- Na4Pd(PO4)2 (C2/m): r2SCAN meta-GGA energy above the convex hull 30 meV/atom, cohesive energy (E_coh) 4.67 eV/atom, density 3.33 g/cm³
- BaPtH4 (Immm): r2SCAN meta-GGA energy above the convex hull 0.0 meV/atom, cohesive energy (E_coh) 3.49 eV/atom, density 6.54 g/cm³, formation energy per atom including spin-orbit coupling -0.645 eV/atom
- RbAgNpBr6 (P-31c): r²SCAN+U energy above the convex hull 15 meV/atom, density 4.30 g/cm³
- SeS2 (P1): r²SCAN+rVV10 energy above the convex hull 45 meV/atom, cohesive energy (E_coh) 2.91 eV/atom, density 2.90 g/cm³
- LTO lanthanum cuprate: r²SCAN+U energy above the convex hull 22 meV/atom, density 7.03 g/cm³; vs experiment: density 7.03 g/cm³ (single crystal, annealed in N2)
- NaCuZnF6 (P-31c): r2SCAN meta-GGA energy above the convex hull 0.0 meV/atom, cohesive energy (E_coh) 3.61 eV/atom, density 3.96 g/cm³
- C14H14Cl2Zr (C2/c): r²SCAN+rVV10 energy above the convex hull 157 meV/atom, cohesive energy (E_coh) 5.02 eV/atom, density 1.76 g/cm³
- ZnGa2Te4 (I-42m): r²SCAN+rVV10 energy above the convex hull 7 meV/atom, cohesive energy (E_coh) 2.98 eV/atom, density 5.67 g/cm³, formation energy per atom including spin-orbit coupling -0.432 eV/atom; vs experiment: ZnGa2Te4 (defect chalcopyrite or defect stannite): density 5.57 g/cm³ (298 K)
- LiSr2InI6 (R3): r²SCAN+rVV10 energy above the convex hull 54 meV/atom, cohesive energy (E_coh) 3.18 eV/atom, density 4.21 g/cm³, formation energy per atom including spin-orbit coupling -1.473 eV/atom
- UTeI (Pmmn): r²SCAN+rVV10 energy above the convex hull 77 meV/atom, cohesive energy (E_coh) 4.42 eV/atom, density 6.62 g/cm³, formation energy per atom including spin-orbit coupling -1.040 eV/atom
- TlCoNbSe3 (P21/m): r2SCAN meta-GGA energy above the convex hull 20 meV/atom, cohesive energy (E_coh) 4.15 eV/atom, density 7.06 g/cm³, formation energy per atom including spin-orbit coupling -0.653 eV/atom
- C14H12CuN6NiO2 (C2/c): r²SCAN+rVV10 energy above the convex hull 246 meV/atom, cohesive energy (E_coh) 5.05 eV/atom, density 1.89 g/cm³
- NaNpSn2I8 (P2/m): r²SCAN+U energy above the convex hull 34 meV/atom, density 4.84 g/cm³
- Ca2BrCl3 (R-3m): r²SCAN+rVV10 energy above the convex hull 24 meV/atom, cohesive energy (E_coh) 4.30 eV/atom, density 2.57 g/cm³
- Sb3O(PO4)3 (P21/m): r2SCAN meta-GGA energy above the convex hull 127 meV/atom, cohesive energy (E_coh) 4.75 eV/atom, density 3.73 g/cm³, formation energy per atom including spin-orbit coupling -1.859 eV/atom
- Rb2AgPbBr5 (Cmc21): r²SCAN+rVV10 energy above the convex hull 5 meV/atom, cohesive energy (E_coh) 3.05 eV/atom, density 4.91 g/cm³, formation energy per atom including spin-orbit coupling -1.314 eV/atom
- CaGd4ON4 (I4/m): r2SCAN meta-GGA energy above the convex hull 36 meV/atom, cohesive energy (E_coh) 6.05 eV/atom, density 8.10 g/cm³
- rubidium nickel chloride (P63/mmc): r²SCAN+U energy above the convex hull 0.0 meV/atom, density 3.31 g/cm³
- Fr2Mg2Te3 (C2/m): r²SCAN+rVV10 energy above the convex hull 39 meV/atom, density 5.08 g/cm³, formation energy per atom including spin-orbit coupling -1.172 eV/atom
- Co5FeO12 (C2/m): r²SCAN+U+rVV10 energy above the convex hull 214 meV/atom, density 5.06 g/cm³
- Rb5ErMo4O16 (P2/c): r2SCAN meta-GGA (remark: 4f levels left out) energy above the convex hull 0.0 meV/atom, density 4.34 g/cm³
- HgSb2S4 (C2/m): r²SCAN+rVV10 energy above the convex hull 2 meV/atom, cohesive energy (E_coh) 2.96 eV/atom, density 5.44 g/cm³, formation energy per atom including spin-orbit coupling -0.290 eV/atom
- Tl3Pm2TbTe6 (C2/m): r²SCAN+rVV10 (remark: 4f levels left out) energy above the convex hull 1 meV/atom, density 7.22 g/cm³, formation energy per atom including spin-orbit coupling -1.212 eV/atom
- C6H6ClNO2 (P21/m): r²SCAN+rVV10 energy above the convex hull 196 meV/atom, cohesive energy (E_coh) 4.90 eV/atom, density 1.58 g/cm³